Calculated properties

Task: estimate the r2SCAN+rVV10 result for TaAgK2S4 (Fddd).
Answer: magnetic moment 0.00 μB per atom

Task: estimate the r²SCAN result for Co2Mn2V2GeSi (P-4m2).
Answer: magnetic moment 0.25 μB per atom

Task: estimate the r²SCAN result for Co3IrPt2 (P4/mmm).
Answer: magnetic moment 1.33 μB per atom

Q: What does r2SCAN+rVV10 give for C10H13Cl3N4Ni (Cc)?
A: The magnetic moment is 0.06 μB per atom.

Task: estimate the r2SCAN+rVV10 result for GaAg2BO4 (I-4).
Answer: magnetic moment 0.00 μB per atom

Task: estimate the r2SCAN+rVV10 result for Cu-MOF-74 (C8H2Cu2O6).
Answer: magnetic moment 0.00 μB per atom

Q: What does r²SCAN give for Al3FeZr3Ge2 (P-62m)?
A: The magnetic moment is 0.00 μB per atom.

Task: estimate the r²SCAN result for Al7Zn2Cr2 (C2/m).
Answer: magnetic moment 0.00 μB per atom

Q: What does r2SCAN+rVV10 give for VSn8Hg7Ag16Se32 (P1) (remark: the magnetic order is undecided)?
A: The magnetic moment is 0.05 μB per atom.

Task: estimate the r2SCAN+rVV10 result for HgS8 (C2).
Answer: magnetic moment 0.00 μB per atom

Task: estimate the HSE06 result for a (110)-oriented film of Au2MnMg (ca. 9 Å thick, outermost magnesium exchanged for zinc).
Answer: magnetic moment 1.19 μB per atom

Q: What does r²SCAN give for YLaSi2 (Amm2)?
A: The magnetic moment is 0.00 μB per atom.

Q: What does r2SCAN+rVV10 give for RuCoSe2 (P-4m2)?
A: The magnetic moment is 0.00 μB per atom.

Q: What does BEEF-vdW give for Rh5Ni (Cmmm) (on the lattice of Rh5Pt)?
A: The magnetic moment is 0.38 μB per atom.

Q: What does r²SCAN give for Ni2PdCo2 (C2/m)?
A: The magnetic moment is 1.14 μB per atom.

Q: What does r2SCAN+rVV10 give for Nb2VS4 (Pmmn)?
A: The magnetic moment is 0.00 μB per atom.

Q: What does r2SCAN+rVV10 give for NpCeSr2As4 (P2/m)?
A: The magnetic moment is 0.00 μB per atom.

Q: What does r²SCAN give for NbZrC2 (P63/mmc)?
A: The magnetic moment is 0.00 μB per atom.

Q: What does r²SCAN give for MgCr2V2S8 (Imm2)?
A: The magnetic moment is 0.62 μB per atom.

Task: estimate the LDA+U result for nickel(II) perrhenate (NiRe2O8) (P-3) (parallel spins).
Answer: magnetic moment 0.18 μB per atom

Q: What does LDA give for NiPdCo2Fe4 (P4mm) (6 GPa)?
A: The magnetic moment is 1.88 μB per atom.

Task: estimate the r²SCAN result for Fe4TiZr (P-3m1).
Answer: magnetic moment 1.18 μB per atom

Task: estimate the HSEsol result for Ti3MnFe2 (P4/mmm) (at 8 GPa).
Answer: magnetic moment 0.09 μB per atom

Task: estimate the r²SCAN result for CuHf2Ge2PS (P4/nmm).
Answer: magnetic moment 0.00 μB per atom

Task: estimate the r2SCANh result for Fe2Ba3O6 (I4/mmm).
Answer: magnetic moment 0.00 μB per atom

Q: What does PBEsol give for BeIr2Ti (Fm-3m)?
A: The magnetic moment is 0.00 μB per atom.

Q: What does r²SCAN give for CuPdV (P4/nmm)?
A: The magnetic moment is 0.19 μB per atom.

Q: What does r²SCAN give for E-type gadolinium disilicate (Pnma)?
A: The magnetic moment is 0.00 μB per atom.

Task: estimate the r2SCAN+rVV10 result for InMnAgTe3 (Cm).
Answer: magnetic moment 0.00 μB per atom

Task: estimate the r2SCAN+U result for TiFe3O6 (P1).
Answer: magnetic moment 0.40 μB per atom

Q: What does r2SCAN+rVV10 give for Co(ClO4)2 (R-3)?
A: The magnetic moment is 0.27 μB per atom.

Task: estimate the r²SCAN result for Ti6IrCu (I4/mmm).
Answer: magnetic moment 0.00 μB per atom